Computed values

With DFT (r2SCAN), we obtain for MoFe3 in Fm-3m an average Bader volume of Mo of 14.7 Å^3 and an average Bader volume of Fe of 11.9 Å^3.
With DFT (r2SCAN), we obtain for MgPd2Sb in Fm-3m an average Bader volume of Mg of 5.7 Å^3, an average Bader volume of Pd of 20.7 Å^3 and an average Bader volume of Sb of 21.3 Å^3.
With DFT (r2SCAN), we obtain for Ti3NbC4 in Cmmm an average Bader volume of Ti of 7.9 Å^3, an average Bader volume of Nb of 10.5 Å^3 and an average Bader volume of C of 12.3 Å^3.
With r2SCAN+rVV10, we obtain for CsPuSiS4 in P-1 an average Bader volume of Cs of 37.8 Å^3, an average Bader volume of Pu of 20.4 Å^3, an average Bader volume of Si of 5.4 Å^3 and an average Bader volume of S of 31.3 Å^3.
With DFT (r2SCAN), we obtain for BaSr6Ca8 in R-3 an average Bader volume of Ba of 48.8 Å^3, an average Bader volume of Sr of 44.4 Å^3 and an average Bader volume of Ca of 46.8 Å^3.
Calculations on LaAgOS in P4bm with DFT (r2SCAN) yield an average Bader volume of Ag of 18.6 Å^3, an average Bader volume of La of 19.5 Å^3, an average Bader volume of O of 13.0 Å^3 and an average Bader volume of S of 24.9 Å^3.
With r2SCAN+rVV10, we obtain for InSiAs in Imm2 an average Bader volume of In of 23.6 Å^3, an average Bader volume of Si of 21.0 Å^3 and an average Bader volume of As of 30.6 Å^3.
With DFT (r2SCAN), we obtain for Ta2RhPt in Cmmm an average Bader volume of Ta of 13.6 Å^3, an average Bader volume of Rh of 17.1 Å^3 and an average Bader volume of Pt of 19.1 Å^3.
Calculations on Co7Pt3 in C2/m with DFT (r2SCAN) yield an average Bader volume of Co of 10.4 Å^3 and an average Bader volume of Pt of 17.2 Å^3.
Calculations on Ti5Mo3 in Pmm2 with DFT (r2SCAN) yield an average Bader volume of Ti of 13.6 Å^3 and an average Bader volume of Mo of 20.9 Å^3.
With r2SCAN+rVV10, we obtain for OsO4 in I-42m an average Bader volume of Os of 11.9 Å^3 and an average Bader volume of O of 15.8 Å^3.
With DFT (r2SCAN), we obtain for Y2Rh4ZnGe3 in P-4m2 an average Bader volume of Y of 15.4 Å^3, an average Bader volume of Rh of 20.3 Å^3, an average Bader volume of Zn of 13.4 Å^3 and an average Bader volume of Ge of 16.3 Å^3.
Calculations on MnFe3Co8Ga4 in R-3m with DFT (r2SCAN) yield an average Bader volume of Mn of 10.3 Å^3, an average Bader volume of Fe of 10.6 Å^3, an average Bader volume of Co of 11.8 Å^3 and an average Bader volume of Ga of 11.5 Å^3.
Calculations on Cu(SCN)2 in P-1 with r2SCAN+rVV10 yield an average Bader volume of Cu of 11.1 Å^3, an average Bader volume of C of 10.0 Å^3, an average Bader volume of N of 17.4 Å^3 and an average Bader volume of S of 25.5 Å^3.
Calculations on Y2Ta4Zn3C3 in C2/c with DFT (r2SCAN) yield an average Bader volume of Y of 14.8 Å^3, an average Bader volume of Ta of 14.9 Å^3, an average Bader volume of Zn of 19.9 Å^3 and an average Bader volume of C of 12.6 Å^3.
Calculations on AuScOSe in P2221 with DFT (r2SCAN) yield an average Bader volume of Au of 30.2 Å^3, an average Bader volume of Sc of 9.6 Å^3, an average Bader volume of O of 13.2 Å^3 and an average Bader volume of Se of 26.3 Å^3.